Calculated properties

[G0W0 from PBEsol] intermetallic CuAu3 in Pm-3m, start: PBEsol: lifetime of electrons at 2 eV by G0W0 from PBEsol = 14.5 fs, inelastic mean free path of electrons at 2 eV by G0W0 from PBEsol = 21.6 nm, lifetime of holes at 2 eV by G0W0 from PBEsol = 14.6 fs, inelastic mean free path of holes at 2 eV by G0W0 from PBEsol = 2.7 nm, inelastic mean free path of electrons at 5 eV by G0W0 from PBEsol = 4.2 nm
[G0W0 from PBEsol] intermetallic Fe2Co in P-3m1: lifetime of electrons at 2 eV by G0W0 from PBEsol = 3.3 fs, inelastic mean free path of electrons at 2 eV by G0W0 from PBEsol = 1.1 nm, inelastic mean free path of electrons at 5 eV by G0W0 from PBEsol = 1.1 nm, lifetime of holes at 2 eV by G0W0 from PBEsol = 4.4 fs, inelastic mean free path of holes at 2 eV by G0W0 from PBEsol = 0.8 nm, ratio of majority to minority electrons' paths at 2 eV by G0W0 from PBEsol = 21.5
[G0W0 from PBEsol] intermetallic NbAu in P4/nmm, start: PBEsol: lifetime of electrons at 2 eV by G0W0 from PBEsol = 4.1 fs, inelastic mean free path of electrons at 2 eV by G0W0 from PBEsol = 1.2 nm, lifetime of holes at 2 eV by G0W0 from PBEsol = 3.4 fs, inelastic mean free path of holes at 2 eV by G0W0 from PBEsol = 1.1 nm, inelastic mean free path of electrons at 5 eV by G0W0 from PBEsol = 0.9 nm